Calculated properties

compound & space group & system & functional & calculated band gap [eV] & experiment \\
\hline
Li$_3$Ti$_3$Ir$_3$SnSi$_2$ & Imm2 & under biaxial strain of +2.25% in the (100) plane, other dimensions fixed & HSE06 hybrid DFT & 1.7 & - \\
LiNbO3-type zinc metagermanate & R3c & - & HSE06 hybrid DFT & 3.7 & - \\
BaPtZnIn & R3m & - & r2SCAN meta-GGA & 0.0 & - \\
magnesium oxide & R3m & at the lattice parameters of ZnO & r2SCAN meta-GGA & 4.4 & unstrained MgO (rock-salt, Fm-3m): band gap 7.8 eV (approximate) \\